DFT results

Within r²SCAN, Ba4O3F2 in C2/m, #12 is found to have a cell volume V of 421.9 Å³ and a number of atoms in the cell of 18.

Ti4RuPtSi4 in C2/m, #12 was studied in r²SCAN, where its cell volume V equals 296.2 Å³, its number of formula units Z equals 2 and its volume per atom equals 14.81 Å³.

BaCaSi in Pnma, #62 was studied in SCAN, where its cell volume V equals 393.4 Å³ and its number of formula units Z equals 4.

Within r²SCAN, Na7Tl in Fm-3m, #225 is found to have a cell volume V (32 atoms) of 1062 Å³.